film of monoclinic HfS₃(001) on zinc-blende BeTe(110); r2SCAN+rVV10 with HSE06 band edges; ΔE_v (HfS₃ relative to BeTe): -0.95 eV; ΔE_c (HfS₃ relative to BeTe): -1.39 eV
Fm-3m NaCl(110) on Pnma Bi2S3(100); r2SCAN+rVV10 with HSE06 band edges; ΔE_v (NaCl relative to Bi₂S₃): -1.69 eV
film of monoclinic Ta₂O₅(111) on SiO₂(110) (I-42d); r2SCAN+rVV10 with HSE06 band edges; ΔE_v (Ta₂O₅ relative to SiO₂): 0.518 eV; ΔE_c (Ta₂O₅ relative to SiO₂): -2.62 eV; vs lab value: the interface of SiO2 with Ta2O5: conduction band offset 3.1 eV (in size, film)
film of tetragonal ZnGeAs₂(110) on tetragonal ZnSnP₂(110); r2SCAN+rVV10 (remark: not checked against measurements); ΔE_v (ZnGeAs₂ relative to ZnSnP₂): 0.36 eV; ΔE_c (ZnGeAs₂ relative to ZnSnP₂): -0.33 eV
film of cubic CsPbCl₃(100) on orthorhombic BaTiO₃(100); r2SCAN+rVV10 with HSE06 band edges; ΔE_v (CsPbCl₃ relative to BaTiO₃): 2.73 eV; ΔE_c (CsPbCl₃ relative to BaTiO₃): 0.767 eV
Pbam Ca2SnO4(101) on Pm-3m SrTiO3(110); r2SCAN+rVV10 with HSE06 band edges; ΔE_v (Ca₂SnO₄ relative to SrTiO₃): -0.460 eV; ΔE_c (Ca₂SnO₄ relative to SrTiO₃): 0.679 eV
film of tetragonal Bi₂O₂Se(101) on rhombohedral SbI₃(0001); r2SCAN+rVV10 with HSE06 band edges; ΔE_v (Bi₂O₂Se relative to SbI₃): 1.55 eV; ΔE_c (Bi₂O₂Se relative to SbI₃): 0.310 eV
film of orthorhombic SrCaGe(100) on rock-salt MgO(100); r2SCAN+rVV10 with HSE06 band edges; ΔE_v (SrCaGe relative to MgO): 4.56 eV; ΔE_c (SrCaGe relative to MgO): -1.28 eV